Formula & Space group & Theory & N$_v$*K* (holes, G_0W_0) & Minimum directional hole effective mass (G₀W₀) [m_0] & Assured Fermi surface complexity factor for holes from G0W0 & Assured G0W0 hole DOS effective mass [m_0] \\
\hline
PbS$_3$SeSr$_3$ & P4/mmm, #123 & G0W0@r2SCAN & 9.5 & 0.11 & 9.5 & 0.76 \\